Computed values

With HISS, we obtain for Ag5Al3 (C2/m) a conventional cell volume (Z = 2) of 267.3 Å³.
With r2SCAN, we obtain for La4Pd12As (Im-3m) a conventional cell volume (34 atoms) of 638.9 Å³ and a volume per atom of 18.79 Å³.
With PBE, we obtain for CuCdO2 (P21/m) a conventional cell volume of 110.9 Å³ and a number of formula units Z of 2.
Calculations on ordered Hf0.25Zr0.5Ti0.25O2 (P-4m2) with SevenNet-l3i5 (machine-learned potential) yield a conventional cell volume of 134.8 Å³, a number of atoms in the cell of 12 and a volume per atom of 11.23 Å³.